First-principles data

HfZrO4 [Pc], Hf vacancy, an ordered alloy / PBE0 (remark: v_Hf can rearrange into a lower defect) / transition level above valence band (-2/-4): 2.30 eV
hexagonal-diamond Ge [P6₃/mmc, No. 194], substitutional P (PGe) / HSE06 (remark: further charges may be stable) / transition level above valence band (+1/0): 0.39 eV / transition level below conduction band (+1/0): 0.00 eV [expt.: Ge (Fd-3m): defect level below the conduction band = 0.012 eV (for P, shallow donor), defect level below the conduction band = 12 meV (for P, donor ground state)]
BiGa₂S₄ [P4/nnc, No. 126], Br dopant on a S site (BrS) / r2SCAN with HSE06 band edges (remark: further charges may be stable) / transition level above valence band (+1/-1): 2.27 eV / transition level below conduction band (+1/-1): 1.02 eV
zinc-blende Si₀.₅Ge₀.₅ [F4̄3m, No. 216], Ge vacancy (VGe), long-range-ordered alloy / HSE06 (remark: v_Ge(-2) can rearrange into a lower defect; v_Ge(-3) can rearrange into a lower defect) / transition level above valence band (-2/-3): 1.03 eV / transition level below conduction band (-2/-3): 0.06 eV
Sn(PF₆)F [P1, No. 1], Cl dopant on a F site (ClF), 1a position with (x, y, z) = (0.54, 0.92, 0.87) / DD-RSH-CAM / transition level above valence band (+2/0): 2.67 eV / transition level below conduction band (+2/0): 5.73 eV
ScVO₂(SeO₃)₂ [P2₁/c, No. 14], Mo dopant on a vanadium site (Mo_V) / DD-RSH-CAM / transition level above valence band (+1/0): 3.09 eV / transition level below conduction band (+1/0): 2.66 eV
cubic Y2O3 [Ia-3], Al on Y's site next to Si on Y's site / PBE0 / transition level above valence band (+2/+1): 1.39 eV / transition level above valence band (+1/-1): 5.16 eV
β-Ga₂O₃, Ca–Mg complex (CaGa–MgGa) / r²SCAN / transition level above valence band (0/-1): 0.18 eV / transition level above valence band (-1/-2): 0.59 eV
coesite (SiO₂) [C2/c, No. 15], O vacancy (VO), Wyckoff site 8f, x = 0.23, y = 0.35, z = 0.67 / r2SCAN with HSE06 band edges (remark: further charges may be stable) / transition level above valence band (+2/0): 3.28 eV / transition level below conduction band (+2/0): 4.42 eV
SrAg₂SiS₄ [I222, No. 23], N dopant on a S site (NS) / r2SCAN with HSE06 band edges / transition level above valence band (0/-1): 0.04 eV / transition level below conduction band (0/-1): 1.67 eV
AgGaSiS₄ [I4̄, No. 82], S vacancy (VS) / HSE06 / transition level above valence band (+2/0): 0.96 eV / transition level below conduction band (+2/0): 2.59 eV / transition level above valence band (0/-1): 2.22 eV / transition level below conduction band (0/-1): 1.34 eV / transition level above valence band (-1/-2): 2.84 eV / transition level below conduction band (-1/-2): 0.71 eV
SrCu₂GeS₄ [P3₂21, No. 154], Sr antisite on the Cu site (SrCu) / r2SCAN with HSE06 band edges (remark: further charges may be stable) / transition level above valence band (+1/-1): 1.80 eV / transition level below conduction band (+1/-1): 0.59 eV
ZnBeTe₂ [Pmn2₁, No. 31], Te vacancy (VTe), 2a position with (x, y, z) = (0, 0.86, 0.23) / DD-RSH-CAM (remark: further charges may be stable) / transition level above valence band (+2/0): 0.90 eV / transition level below conduction band (+2/0): 1.97 eV / transition level above valence band (0/-2): 1.91 eV / transition level below conduction band (0/-2): 0.96 eV
Ca₂Al₂Sn₂O₉ [Pbcn, No. 60], N dopant on an O site (NO), 4c site (0, 0.47, 0.25) / r2SCAN with HSE06 band edges / transition level above valence band (+1/0): 1.28 eV / transition level below conduction band (+1/0): 3.55 eV / transition level above valence band (0/-1): 2.90 eV / transition level below conduction band (0/-1): 1.94 eV
fergusonite TbTaO₄, Mg dopant on a Tb site (MgTb) / r2SCAN with HSE06 band edges (remark: further charges may be stable; 4f levels left out) / transition level above valence band (+3/0): 0.87 eV / transition level below conduction band (+3/0): 4.84 eV / transition level above valence band (0/-1): 0.90 eV / transition level below conduction band (0/-1): 4.81 eV
BaSr₂O₃ [P3̄m1, No. 164], Gd dopant on a Sr site (GdSr) / HSE06 (remark: further charges may be stable; 4f levels left out) / transition level above valence band (+1/0): 4.14 eV / transition level below conduction band (+1/0): 0.01 eV
Ca₂VO₄Cl [Pbcm, No. 57], Si dopant on a vanadium site (Si_V) / r2SCAN with HSE06 band edges (remark: further charges may be stable) / transition level above valence band (0/-1): 1.63 eV / transition level below conduction band (0/-1): 3.30 eV
melt-quenched amorphous O₇₁.₄₃Ta₂₈.₅₇, Mg dopant on a Ta site (MgTa), ⟨…⟩ over sites / r²SCAN (remark: the same calculation in HSE06 failed its lab check; a learned potential made the glass) / transition level above valence band (-1/-2): 1.55 eV / transition level above valence band (-2/-3): 0.87 eV / transition level above valence band (-1/-3): 1.21 eV
chalcopyrite MgSiAs₂ [I4̄2d, No. 122], P dopant on a Si site (PSi) / DD-RSH-CAM (remark: further charges may be stable) / transition level above valence band (+1/-1): 1.63 eV / transition level below conduction band (+1/-1): 0.30 eV
BaAgSb [P6₃/mmc, No. 194], K dopant on a Ba site (KBa) / r2SCAN+rVV10 with HSE06 band edges (remark: Its formation energy is below zero at every Fermi level, so either the crystal takes up this defect in bulk, or a competing phase that would limit it isn't listed) / transition level above valence band (0/-1): 0.01 eV / transition level below conduction band (0/-1): 0.50 eV
CaCuP [P6₃/mmc, No. 194], Cu vacancy (VCu) / r2SCAN with HSE06 band edges / transition level above valence band (0/-1): 0.01 eV / transition level below conduction band (0/-1): 0.40 eV
orthorhombic ZnSb [Pbca], Zn vacancy / HSE06 (remark: further charges may be stable) / transition level above valence band (0/-1): 0.00 eV / transition level below conduction band (0/-1): 0.62 eV / transition level above valence band (-1/-2): 0.02 eV / transition level below conduction band (-1/-2): 0.60 eV
zinc-blende InP [F4̄3m, No. 216], Be–O complex (BeIn–OP) / HSE06 / transition level above valence band (+2/0): 0.31 eV / transition level below conduction band (+2/0): 1.04 eV
Ba₃Al₂F₁₂ [Pnnm, No. 58], Al self-interstitial (Alᵢ) / r2SCAN with HSE06 band edges / transition level above valence band (+3/+2): 5.12 eV / transition level below conduction band (+3/+2): 4.09 eV / transition level above valence band (+2/+1): 5.89 eV / transition level below conduction band (+2/+1): 3.32 eV / transition level above valence band (+1/0): 7.63 eV / transition level below conduction band (+1/0): 1.58 eV
Cu2CdSiTeSe3 [Cm], Cr on Cu's site / HSE06 / transition level above valence band (+1/0): 0.67 eV / transition level below conduction band (+1/0): 0.71 eV
RbNa2TmF6 [R3], Ho on Na's site, site 3a at 0 0 0.22 / r2SCAN with HSE06 band edges (remark: 4f levels left out) / transition level above valence band (0/-1): 8.46 eV / transition level below conduction band (0/-1): 0.06 eV
monoclinic HfO2 [P21/c], N on O's site next to Sc on Hf's site / r²SCAN (remark: N_O–Sc_Hf(+3) has rearranged away from the named sites) / transition level above valence band (+3/+2): 0.64 eV
BiMgVO₅ [P2₁/c, No. 14], N dopant on an O site (N_O), atomic position 4e: 0.3, 0.57, 0.83 / r2SCAN with HSE06 band edges / transition level above valence band (+3/+2): 0.21 eV / transition level below conduction band (+3/+2): 4.19 eV / transition level above valence band (+2/0): 1.10 eV / transition level below conduction band (+2/0): 3.29 eV / transition level above valence band (0/-1): 1.71 eV / transition level below conduction band (0/-1): 2.68 eV
HgCd2SeS2 [Cmc21], Se vacancy / r2SCAN+rVV10 with HSE06 band edges (remark: further charges may be stable) / transition level above valence band (+2/0): 0.72 eV / transition level below conduction band (+2/0): 0.67 eV
Ag₁₀Si₃S₁₁ [P1̄, No. 2], S vacancy (VS), Wyckoff 2i, at 0.28 0.16 0.61 in direct coordinates / DD-RSH-CAM (remark: further charges may be stable) / transition level above valence band (+2/0): 0.86 eV / transition level below conduction band (+2/0): 1.56 eV
Sr₄O(SeO₃)Se₂ [Pm, No. 6], interstitial H (Hᵢ) / r2SCAN with HSE06 band edges / transition level above valence band (+1/0): 2.18 eV / transition level below conduction band (+1/0): 1.17 eV / transition level above valence band (0/-1): 2.18 eV / transition level below conduction band (0/-1): 1.17 eV
Dy2OS2 [P21/c], interstitial O / HSE06 (remark: 4f levels left out) / transition level above valence band (+2/0): 0.51 eV / transition level below conduction band (+2/0): 3.03 eV / transition level above valence band (0/-2): 1.77 eV / transition level below conduction band (0/-2): 1.77 eV